## SrBiO(AsO4) in P-1
r²SCAN results
single-crystal elastic constant C24: 3.1 GPa
single-crystal elastic constant C25: 11.0 GPa
single-crystal elastic constant C26: -2.7 GPa
single-crystal elastic constant C34: -5.6 GPa
single-crystal elastic constant C35: -14.8 GPa
single-crystal elastic constant C36: 21.3 GPa

## Mg3Ga in Pm-3m
r²SCAN results
single-crystal elastic constant C11: 75.5 GPa
single-crystal elastic constant C12: 32.9 GPa
single-crystal elastic constant C44: 29.7 GPa

## Y3Mg9Ag2 in Immm
r²SCAN results
single-crystal elastic constant C11: 83.2 GPa
single-crystal elastic constant C12: 35.4 GPa
single-crystal elastic constant C13: 25.8 GPa
single-crystal elastic constant C22: 67.1 GPa
single-crystal elastic constant C23: 41.5 GPa
single-crystal elastic constant C33: 74.8 GPa

## AgOF in P-1
r²SCAN results
single-crystal elastic constant C24: 3.0 GPa
single-crystal elastic constant C25: 3.1 GPa
single-crystal elastic constant C26: -1.6 GPa
single-crystal elastic constant C34: 7.9 GPa
single-crystal elastic constant C35: 4.6 GPa
single-crystal elastic constant C36: -0.3 GPa

## KHoW2O8 (potassium holmium double tungstate) in C2/c
r²SCAN results
single-crystal elastic constant C46: -18.0 GPa

## C11H11CaNO7 in P-1
r2SCAN+rVV10 results
single-crystal elastic constant C24: 0.8 GPa
single-crystal elastic constant C25: 0.3 GPa
single-crystal elastic constant C26: -0.1 GPa
single-crystal elastic constant C34: 5.5 GPa
single-crystal elastic constant C35: 4.1 GPa
single-crystal elastic constant C36: 4.4 GPa

## Ba3MgPt2O9 in P-3m1
r²SCAN results
single-crystal elastic constant C11: 249 GPa
single-crystal elastic constant C12: 93.6 GPa
single-crystal elastic constant C13: 86.0 GPa
single-crystal elastic constant C33: 256 GPa
single-crystal elastic constant C44: 68.7 GPa
single-crystal elastic constant C14: 11.0 GPa

## SrNiPdAl5 in Imm2
r²SCAN results
single-crystal elastic constant C11: 151 GPa
single-crystal elastic constant C12: 58.1 GPa
single-crystal elastic constant C13: 36.4 GPa
single-crystal elastic constant C22: 164 GPa
single-crystal elastic constant C23: 57.5 GPa
single-crystal elastic constant C33: 134 GPa

## NaNd2OsO6 in P2_1/c
r²SCAN results
single-crystal elastic constant C11: 195 GPa
single-crystal elastic constant C12: 104 GPa
single-crystal elastic constant C13: 75.2 GPa
single-crystal elastic constant C22: 210 GPa
single-crystal elastic constant C23: 91.9 GPa
single-crystal elastic constant C33: 189 GPa

## V2Pd6Pt in C2/m
r²SCAN results
single-crystal elastic constant C44: 111 GPa
single-crystal elastic constant C55: 98.1 GPa
single-crystal elastic constant C66: 111 GPa
single-crystal elastic constant C15: -4.0 GPa
single-crystal elastic constant C25: 7.5 GPa
single-crystal elastic constant C35: 0.5 GPa

## Sr3Ca4Ag4 in Immm
r²SCAN results
single-crystal elastic constant C44: 10.1 GPa
single-crystal elastic constant C55: 12.0 GPa
single-crystal elastic constant C66: 15.2 GPa

## AlF3 in Pm-3m
r²SCAN results
single-crystal elastic constant C11: 324 GPa
single-crystal elastic constant C12: 42.7 GPa
single-crystal elastic constant C44: 59.2 GPa

## LiFeSiO4 in Pc
r2SCAN+U and HSE06 results
single-crystal elastic constant C11: 104 GPa
single-crystal elastic constant C12: 26.4 GPa
single-crystal elastic constant C13: 35.6 GPa
single-crystal elastic constant C22: 86.1 GPa
single-crystal elastic constant C23: 45.2 GPa
single-crystal elastic constant C33: 226 GPa

## Sr2YHfO6 in P21/c
r²SCAN results
single-crystal elastic constant C11: 205 GPa
single-crystal elastic constant C12: 99.9 GPa
single-crystal elastic constant C13: 86.0 GPa
single-crystal elastic constant C22: 212 GPa
single-crystal elastic constant C23: 80.2 GPa
single-crystal elastic constant C33: 212 GPa

## La2Zn2In in Cmmm
r²SCAN results
single-crystal elastic constant C44: 36.3 GPa
single-crystal elastic constant C55: 33.0 GPa
single-crystal elastic constant C66: 35.0 GPa

## BiScS2 in R-3m
r²SCAN results
single-crystal elastic constant C11: 98.1 GPa
single-crystal elastic constant C12: 40.0 GPa
single-crystal elastic constant C13: 31.7 GPa
single-crystal elastic constant C33: 216 GPa
single-crystal elastic constant C44: 7.5 GPa
single-crystal elastic constant C14: 1.1 GPa